{"compound": "hexagonal Co1 Ga1 S7 Sm3", "space_group": "P6_3, no. 173", "method": "DFT (r2SCAN)", "abs(CQ) for Ga [MHz]": 1.12, "max. NQR freq. (Ga) [MHz]": 0.564}
{"compound": "BaAl2Si2O8", "space_group": "P-3m1", "method": "DFT (r2SCAN)", "abs(CQ) for Al [MHz]": 2.50, "max. NQR freq. (Al) [MHz]": 0.751, "zz component of the Si electric-field-gradient tensor in its principal axis system [×10²¹ V/m²]": -0.71, "electric field gradient asymmetry η at the silicon nucleus": 0.00}
{"compound": "tetragonal Al2 Ga1 Sc5", "space_group": "I4/mcm, no. 140", "method": "DFT (r2SCAN)", "abs(CQ) for Al [MHz]": 5.48, "max. NQR freq. (Al) [MHz]": 1.57}
{"compound": "SrBiMn2O6", "space_group": "Cm", "method": "r2SCAN+U", "abs(CQ) for Bi [MHz]": 228, "max. NQR freq. (Bi) [MHz]": 37.6}
{"compound": "monoclinic Fr1 Sb1 Sn1 Te3", "space_group": "P2_1/m, no. 11", "method": "r2SCAN+rVV10", "abs(CQ) for Sb [MHz]": 29.2, "max. NQR freq. (Sb) [MHz]": 8.20}
{"compound": "monoclinic O6 Sb1 Sr2 Zn1", "space_group": "P2_1/c, no. 14", "method": "DFT (r2SCAN)", "abs(CQ) for Zn [MHz]": 0.496, "max. NQR freq. (Zn) [MHz]": 0.133, "zz component of the Sb electric-field-gradient tensor in its principal axis system [×10²¹ V/m²]": 1.14, "electric field gradient asymmetry η at the antimony nucleus": 0.44, "abs(CQ) for Sb [MHz]": 14.9, "max. NQR freq. (Sb) [MHz]": 4.33}
{"compound": "monoclinic As2 Ca1 Pt1", "space_group": "P2/m, no. 10", "method": "DFT (r2SCAN)", "abs(CQ) for As [MHz]": 133, "max. NQR freq. (As) [MHz]": 66.5}
{"compound": "orthorhombic B4 Hf1 Ta1", "space_group": "Immm, no. 71", "method": "DFT (r2SCAN)", "abs(CQ) for Ta [MHz]": 734, "max. NQR freq. (Ta) [MHz]": 157, "zz component of the B electric-field-gradient tensor in its principal axis system [×10²¹ V/m²]": -0.19, "electric field gradient asymmetry η at the boron nucleus": 0.86, "abs(CQ) for B [MHz]": 0.189, "max. NQR freq. (B) [MHz]": 0.105}
{"compound": "dolomite-type MgSn(BO3)2", "method": "DFT (r2SCAN)", "abs(CQ) for O [MHz]": 5.06, "max. NQR freq. (O) [MHz]": 1.39}
{"compound": "monoclinic C12H12Br2CuN2", "space_group": "C2/c, no. 15", "method": "r2SCAN+rVV10", "abs(CQ) for Cu [MHz]": 54.3, "max. NQR freq. (Cu) [MHz]": 27.2, "zz component of the Br electric-field-gradient tensor in its principal axis system [×10²¹ V/m²]": 26.4, "electric field gradient asymmetry η at the bromine nucleus": 0.33, "abs(CQ) for Br [MHz]": 197, "max. NQR freq. (Br) [MHz]": 100}
{"compound": "Sr2HfSe4", "space_group": "Pbam", "method": "r2SCAN+rVV10", "abs(CQ) for Hf [MHz]": 1683, "max. NQR freq. (Hf) [MHz]": 357}
{"compound": "orthorhombic Al1 Ca1 Ge2 Sr2", "space_group": "Ibam, no. 72", "method": "DFT (r2SCAN)", "abs(CQ) for Ca [MHz]": 1.92, "max. NQR freq. (Ca) [MHz]": 0.389, "zz component of the Al electric-field-gradient tensor in its principal axis system [×10²¹ V/m²]": -0.40, "electric field gradient asymmetry η at the aluminum nucleus": 0.24, "abs(CQ) for Al [MHz]": 1.42, "max. NQR freq. (Al) [MHz]": 0.422}
{"compound": "tetragonal Al1 P3 Pt7 Sr2", "space_group": "I-4m2, no. 119", "method": "DFT (r2SCAN)", "abs(CQ) for Al [MHz]": 0.900, "max. NQR freq. (Al) [MHz]": 0.270}
{"compound": "tetragonal Al1 B1 Nb4", "space_group": "P4/mcc, no. 124", "method": "DFT (r2SCAN)", "abs(CQ) for Al [MHz]": 2.93, "max. NQR freq. (Al) [MHz]": 0.878, "zz component of the B electric-field-gradient tensor in its principal axis system [×10²¹ V/m²]": 1.17, "electric field gradient asymmetry η at the boron nucleus": 0.00, "abs(CQ) for B [MHz]": 1.15, "max. NQR freq. (B) [MHz]": 0.573}
{"compound": "orthorhombic Au2 Ge1 Pd1 Sr1", "space_group": "Imm2, no. 44", "method": "DFT (r2SCAN)", "abs(CQ) for Pd [MHz]": 96.1, "max. NQR freq. (Pd) [MHz]": 28.3, "zz component of the Ge electric-field-gradient tensor in its principal axis system [×10²¹ V/m²]": -1.07, "abs(CQ) for Ge [MHz]": 5.05, "max. NQR freq. (Ge) [MHz]": 0.827}
{"compound": "CsAg2InBr6", "space_group": "R3", "method": "r2SCAN+rVV10", "abs(CQ) for In [MHz]": 18.5, "max. NQR freq. (In) [MHz]": 3.08}
{"compound": "trigonal C1 Hf4 N1 Sn2", "space_group": "P-3m1, no. 164", "method": "DFT (r2SCAN)", "abs(CQ) for N [MHz]": 0.176, "max. NQR freq. (N) [MHz]": 0.132}
{"compound": "triclinic B1 Co1 H1 O9 P2 Pb1", "space_group": "P-1, no. 2", "method": "r2SCAN+U", "abs(CQ) for B [MHz]": 0.465, "max. NQR freq. (B) [MHz]": 0.250}
{"compound": "monoclinic H1 K1 Se1", "space_group": "P2_1/m, no. 11", "method": "r2SCAN+rVV10", "abs(CQ) for H [MHz]": 0.122, "max. NQR freq. (H) [MHz]": 0.091, "zz component of the Se electric-field-gradient tensor in its principal axis system [×10²¹ V/m²]": 44.9, "electric field gradient asymmetry η at the selenium nucleus": 0.00}
{"compound": "orthorhombic H3 Ru1 Th1", "space_group": "Cmcm, no. 63", "method": "DFT (r2SCAN)", "abs(CQ) for Ru [MHz]": 66.7, "max. NQR freq. (Ru) [MHz]": 19.8}
{"compound": "Ni5Cu2Sb", "space_group": "I4/mmm", "method": "DFT (r2SCAN)", "abs(CQ) for Sb [MHz]": 19.0, "max. NQR freq. (Sb) [MHz]": 5.71}
{"compound": "Ca9In4N", "space_group": "I4/m", "method": "DFT (r2SCAN)", "abs(CQ) for N [MHz]": 1.25, "max. NQR freq. (N) [MHz]": 0.940}
{"compound": "monoclinic As1 Li1 Te2", "space_group": "Cc, no. 9", "method": "r2SCAN+rVV10", "abs(CQ) for As [MHz]": 88.2, "max. NQR freq. (As) [MHz]": 45.0}
{"compound": "rhombohedral Ca2 Ge1 Pd6", "space_group": "R-3m, no. 166", "method": "DFT (r2SCAN)", "abs(CQ) for Pd [MHz]": 137, "max. NQR freq. (Pd) [MHz]": 41.0, "zz component of the Ge electric-field-gradient tensor in its principal axis system [×10²¹ V/m²]": -9.37, "electric field gradient asymmetry η at the germanium nucleus": 0.00, "abs(CQ) for Ge [MHz]": 44.4, "max. NQR freq. (Ge) [MHz]": 7.40}